Simulation summary

Crystal; Symmetry; Method; Result
LaLuO3; R-3c; SevenNet-l3i5+D3(BJ) (machine-learned potential); "volume of the conventional unit cell (hexagonal axes) 436.2 Å³; number of formula units Z 6; volume per atom 14.54 Å³"
2H-NbS2; P63/mmc; PBEsol; unit cell volume (6 atoms) 110.9 Å³
MnFeNi6; P4/mmm; PET-OMat-S (machine-learned potential); "unit cell volume 89.21 Å³; number of formula units Z 1"
TlAuBr3; C2/m; r2SCAN+rVV10; "volume of the unit cell 624.8 Å³; number of formula units Z 4"
ScNbN2Br2; Pmm2; LDA; "conventional cell volume (6 atoms) 113.3 Å³; volume per atom 18.88 Å³"
Chevrel-phase YMo6S8; R-3; r2SCAN; cell volume (hexagonal axes, 45 atoms) 819.0 Å³
ZnCr3(SO4)6; R3; HSE06; "cell volume (hexagonal axes, Z = 3) 1281 Å³; volume per atom 12.56 Å³"
Ca4H5F3; P-43m; PBEsol; "unit cell volume (12 atoms) 156.7 Å³; volume per atom 13.06 Å³"